r2SCAN meta-GGA predicts that intermetallic Y₃Th₂Sn₃ [P6₃/mcm, hexagonal] has a cell volume V of 480.5 Å³, a number of atoms in the cell of 16 and a volume per atom of 30.03 Å³.
r2SCAN meta-GGA gives bonattite (CuSO₄·3H₂O) a cell volume of 528.0 Å³ and a number of atoms in the cell of 60.